DFT results

Q: What does WC give for hexagonal YZn3C2 [P6/mmm, no. 191]?
A: The cell volume V is 76.16 Å³, the number of atoms in the cell is 6 and the volume per atom is 12.69 Å³.

Q: What does AM05 give for cubic Na2LiMoF6 [Fm-3m, no. 225]?
A: The volume of the unit cell is 521.5 Å³ and the number of formula units Z is 4.

Task: estimate the r2SCAN meta-GGA result for hexagonal ScLiO2 [P63/mmc, no. 194].
Answer: cell volume (8 atoms) 100.6 Å³

Q: What does SevenNet-0 (machine-learned potential) give for triclinic Zn3CdSi4As6Sb2 [P1, no. 1]?
A: The unit-cell volume (16 atoms) is 388.4 Å³ and the volume per atom is 24.28 Å³.

Task: estimate the r2SCAN+rVV10 result for 1T-Lu2CCl2 [P-3m1].
Answer: volume of the unit cell (5 atoms) 100.4 Å³ and volume per atom 20.08 Å³

Q: What does GGA-PBEsol give for monoclinic bismuth dioxide (BiO2) [C2/c, no. 15]?
A: The cell volume V is 339.0 Å³ and the number of atoms in the cell is 24.

Task: estimate the r2SCAN+rVV10 result for tetragonal HgSnBr2F4 [I-4m2, no. 119].
Answer: unit cell volume 330.6 Å³ and number of atoms in the cell 16

Task: estimate the DFT-LDA result for monoclinic K2HSI [P21/m, no. 11].
Answer: cell volume 280.0 Å³ and number of formula units Z 2

Q: What does DFT-LDA give for monoclinic Zn3AlGaO6 [Pm, no. 6]?
A: The cell volume (22 atoms) is 231.8 Å³.

Q: What does PET-OMat-S (machine-learned potential) give for tetragonal ScPt5Sb [P4/mmm, no. 123]?
A: The unit cell volume (7 atoms) is 123.7 Å³ and the volume per atom is 17.67 Å³.

Q: What does r2SCAN meta-GGA give for YNb2Ir3 [P4/mmm]?
A: The cell volume V (Z = 1) is 102.6 Å³.

Task: estimate the r2SCAN meta-GGA result for CsMg2Cd2As3 [Pmmm].
Answer: unit cell volume (Z = 1) 219.8 Å³